{"formula": "Na2SnI4", "sg": "C2/m, #12", "case": "gap: HSE06, wavelength: 589, thickness: 500", "xc": "r²SCAN with independent particles and HSE06's gap, where absorption reaches 1 per μm", "remark": "by direct transitions alone, 0.04 eV above the indirect gap", "photon energy at which absorption reaches 1 per μm [eV]": 2.33}
{"formula": "LuAgF4", "sg": "I4/mcm", "case": "gap: HSE06, wavelength: 589, thickness: 500", "xc": "r²SCAN with independent particles and HSE06's gap, where absorption reaches 1 per μm", "remark": "by direct transitions alone, 1.25 eV above the indirect gap", "photon energy at which absorption reaches 1 per μm [eV]": 5.46}
{"formula": "LiIn3Br6", "sg": "Fm-3m, #225", "xc": "r²SCAN+rVV10 with independent particles and HSE06's gap, where absorption reaches 1 per μm", "remark": "by direct transitions alone, 0.82 eV above the indirect gap", "photon energy at which absorption reaches 1 per μm [eV]": 3.57}
{"formula": "NaIBr2", "sg": "R-3m, #166", "xc": "r²SCAN+rVV10 with independent particles and HSE06's gap, where absorption reaches 1 per μm", "remark": "by direct transitions alone, 0.65 eV above the indirect gap", "photon energy at which absorption reaches 1 per μm [eV]": 2.67}
{"formula": "AgPO3 (silver(I) metaphosphate)", "sg": "P212121, #19", "case": "gap: HSE06, wavelength: 1550, thickness: 500", "xc": "r²SCAN+rVV10 with independent particles and HSE06's gap, where absorption reaches 1 per μm", "remark": "0.56 eV above the gap", "photon energy at which absorption reaches 1 per μm [eV]": 4.58}
{"formula": "MgInP3O9", "sg": "P-6c2, #188", "case": "gap: HSE06, wavelength: 589, thickness: 500", "xc": "r²SCAN with independent particles and HSE06's gap, where absorption reaches 1 per μm", "remark": "by direct transitions alone, 0.10 eV above the indirect gap", "photon energy at which absorption reaches 1 per μm [eV]": 4.35}
{"formula": "POBr9", "sg": "P-1", "xc": "an independent-particle absorption spectrum (r²SCAN+D4, shifted to HSE06's gap)", "remark": "by direct transitions alone, 0.68 eV above the indirect gap", "photon energy at which absorption reaches 1 per μm [eV]": 3.30}
{"formula": "Na3Ga3S4", "sg": "C2/m", "case": "gap: HSE06, wavelength: 1550, thickness: 500", "xc": "r²SCAN with independent particles and HSE06's gap, where absorption reaches 1 per μm", "remark": "by direct transitions alone, 0.10 eV above the indirect gap", "photon energy at which absorption reaches 1 per μm [eV]": 2.09}
{"formula": "Li2CuAlAs2", "sg": "P-4m2", "case": "gap: HSE06, wavelength: 589, thickness: 500", "xc": "r²SCAN with independent particles and HSE06's gap, where absorption reaches 1 per μm", "remark": "by direct transitions alone, 0.20 eV above the indirect gap", "photon energy at which absorption reaches 1 per μm [eV]": 1.44}
{"formula": "Rb2CdF4", "sg": "I4/mmm, #139", "case": "gap: HSE06, wavelength: 589, thickness: 500", "xc": "r²SCAN+rVV10 with independent particles and HSE06's gap, where absorption reaches 1 per μm", "remark": "by direct transitions alone, 1.27 eV above the indirect gap", "photon energy at which absorption reaches 1 per μm [eV]": 7.18}
{"formula": "InGa2Se3", "sg": "C2/m, #12", "xc": "r²SCAN+rVV10 with independent particles and HSE06's gap, where absorption reaches 1 per μm", "photon energy at which absorption reaches 1 per μm [eV]": 1.61}
{"formula": "NbSeBr3", "sg": "P63/m, #176", "xc": "an independent-particle absorption spectrum (r²SCAN+D4, shifted to HSE06's gap)", "remark": "by direct transitions alone, 0.05 eV above the indirect gap", "photon energy at which absorption reaches 1 per μm [eV]": 1.53}
{"formula": "YSBr", "sg": "Pmmn", "xc": "r²SCAN with independent particles and HSE06's gap, where absorption reaches 1 per μm", "remark": "0.33 eV above the gap", "photon energy at which absorption reaches 1 per μm [eV]": 4.25}
{"formula": "BiSCl", "sg": "Pnma", "xc": "r²SCAN+rVV10 with independent particles and r²SCAN+rVV10's gap, where absorption reaches 1 per μm", "remark": "by direct transitions alone, 0.25 eV above the indirect gap", "photon energy at which absorption reaches 1 per μm [eV]": 2.40}
{"formula": "CsAuBr2Cl", "sg": "I4/mmm", "xc": "r²SCAN+rVV10 with independent particles and HSE06's gap, where absorption reaches 1 per μm", "remark": "by direct transitions alone, 0.04 eV above the indirect gap", "photon energy at which absorption reaches 1 per μm [eV]": 0.80}